Mo<sub>2</sub>AsS<sub>2</sub> [P2<sub>1</sub>/m] | DFT (r2SCAN) | mean atomic volume 17.2 Å³ per atom
NaBr·2H<sub>2</sub>O(010) surface [P2<sub>1</sub>/c], H-terminated, with O beneath, from the bulk band edges | r2SCAN+rVV10 | valence band maximum below the vacuum level 6.80 eV
Mo<sub>2</sub>CGe [R3m] | hybrid DFT (HSE06) | average DOS within approximately ±0.2 eV of the Fermi level 0.454 states/eV per atom | Fermi velocity averaged over the Fermi surface 5.522 10⁵ m/s
RbBa<sub>2</sub>PuI<sub>8</sub> [P2/m] | r2SCAN+U | nearest-neighbour Pu–I distance 3.10 Å | nearest-neighbour Ba–I distance 3.38 Å | nearest-neighbour Rb–I distance 3.53 Å
Ag (100) [Fm-3m] deposited on La<sub>2</sub>O<sub>2</sub>S (0001) [P-3m1] | r2SCAN+rVV10 (remark: this method failed a lab check: work of separation) | work of separation per unit area 0.754 J m-2
FrKNaBi [P-3m1], same cell size and shape as FrKNaSb | DFT (r2SCAN) | calculated minimum direct band gap 0.286 eV
tetragonal SrGaAlSe4 (strontium gallium aluminum selenide) [P4/nbm], (101)-oriented surface, 12.0-Å-thick slab | hybrid DFT (HSE06) | surface energy γ 0.56 J m-2
LiCoBO<sub>3</sub> [P-1] | r2SCAN+U | electron effective mass m<sub>n</sub>* (density of states) 21 m_e | effective conduction band density of states (300 K) 2.4e+21 cm⁻³ | ΔE to next CB (same spin) 0.00 eV | effective mass (holes) 22 m_e | valence band DOS mass 15 m_e | VB effective density of states at room temperature 1.5e+21 cm⁻³
antiperovskite Sc3InC [Pm-3m] | DFT (r2SCAN) | ε<sub>2</sub>^inter(0.5 eV) 23 | ε<sub>2</sub>^inter(0.75 eV) 18 | ε<sub>2</sub>^inter(1 eV) 16 | ε<sub>2</sub>^inter(1.25 eV) 14 | ε<sub>2</sub>^inter(1.5 eV) 15 | ε<sub>2</sub>^inter(2 eV) 13
Sc<sub>6</sub>CS<sub>2</sub> [P2<sub>1</sub>/c] | DFT (r2SCAN) | hydrostatic bulk modulus 81.1 GPa
CuNbO<sub>3</sub> [C2/m], Ni replacing Nb (Ni<sub>Nb</sub>), Wyckoff position 4h (0, 0.2, 0.5) | hybrid DFT (HSE06) | triple acceptor level (2-/3-) above E<sub>v</sub> 0.31 eV | triple acceptor level (2-/3-) below E<sub>c</sub> 1.90 eV
Ta<sub>2</sub>NbTe<sub>6</sub> [C2/m] | r2SCAN+rVV10 | Drude plasma frequency 2.21 eV | rms Fermi velocity ⟨v_F²⟩^(1/2) 3.76 ×10⁵ m/s | ρ<sub>0</sub> × λ 40.1 ×10⁻¹⁶ Ω m² | ω<sub>p</sub>,min 1.32 eV | ħω_p (max) 3.29 eV | resistivity–mean free path product along the best axis 19.3 ×10⁻¹⁶ Ω m²
Hf<sub>3</sub>Rh<sub>2</sub>Ir [P-3m1] | DFT (r2SCAN) | wavelength of the dip in reflectivity 520 nm | reflectivity at the dip wavelength 29 %
NiRh2B2 [C2/c] | DFT (r2SCAN) | elastic constant C<sub>46</sub> 27.7 GPa
CsYSe<sub>2</sub> [R-3m] | DFT (r2SCAN) | wavenumber of the lowest-lying optical phonon at the Brillouin zone centre (negative if imaginary) 57.41 cm⁻¹ | average lattice thermal conductivity at room temperature 2.765 W/m·K | κ<sub>L</sub> perpendicular to c at room temperature 3.178 W/m·K | lattice thermal conductivity κ<sub>L</sub> along c at room temperature 1.938 W/m·K | lattice thermal conductivity (κ<sub>xx</sub> + κ<sub>yy</sub> + κ<sub>zz</sub>)/3 at room temperature with one isotope per element 2.786 W/m·K
Tm<sub>3</sub>S<sub>4</sub> [I4/mmm] | r2SCAN+rVV10 | enthalpy of formation -2.37 eV per atom